{"formula": "Ir5CuAl4", "sg": "P4/mmm", "xc": "r²SCAN", "nearest neighbours (Ir–Al) [Å]": 2.52, "nearest neighbours (Ir–Cu) [Å]": 2.60}
{"formula": "Rb2PaNp2Se6", "sg": "C2/m", "xc": "r²SCAN+rVV10", "electrons per atom (filled shells, Np 5f)": 4.2, "band centre from the valence band top (filled shells, Np 5f) [eV]": -0.90, "electrons per atom (filled shells, Se 4p)": 4.6, "band centre from the valence band top (filled shells, Se 4p) [eV]": -3.05}
{"formula": "rubidium thallium silver chloride (RbTlAg2Cl6)", "sg": "No. 146", "xc": "r²SCAN+rVV10", "distance to the next valence band [eV]": 0.00}
{"formula": "CsOH·2H2O", "sg": "No. 29", "case": "Pr replacing Cs, site 4a at 0.08 0.06 0, in the growth that favours it most", "xc": "r²SCAN with HSE06 band edges", "remark": "further charges may be stable", "formation energy with Fermi level in mid gap [eV]": 2.35}